DFT results

Ba2 Ga7 Pd1 (P-4m2) by DFT-r2SCAN => unit cell volume (10 atoms) 220.6 Å³
FeMoO(PO4) (C2/c) by r2SCAN+U => unit cell volume (32 atoms) 384.0 Å³
Cu1 Ru2 Ti3 (P4/mmm) by SG4 => unit cell volume (Z = 1) 84.76 Å³, volume per atom 14.13 Å³
KNbO3 (potassium metaniobate) (Amm2) by MACE-MPA-0 (machine-learned potential) => unit cell volume (Z = 2) 137.5 Å³
C8 Ge1 Si4 Sn3 (R3m) by PET-OMat-S (machine-learned potential) => unit cell volume (hexagonal axes) 617.1 Å³, number of formula units Z 3
HfZn3 (Pm-3m) by MACE-MPA-0 (machine-learned potential) => unit cell volume (Z = 1) 65.92 Å³, volume per atom 16.48 Å³
As1 Li8 Sn1 (P6/mmm) by DFT-PBE => unit cell volume 195.6 Å³, number of formula units Z 1
Hg1 Ni1 (Pm-3m) by HISS => unit cell volume 29.81 Å³, number of formula units Z 1
Cd1 Mn4 O5 (I-4) by PBE+U => unit cell volume (20 atoms) 289.6 Å³
Sc4Pb2C (I4/mmm) by DFT-r2SCAN => unit cell volume (14 atoms) 302.4 Å³
H1 Sc1 Sn1 (P-6m2) by DFT-r2SCAN => unit cell volume (Z = 1) 48.84 Å³, volume per atom 16.28 Å³
Ca3 Ru2 Zn9 (Immm) by DFT-r2SCAN => unit cell volume (Z = 2) 501.2 Å³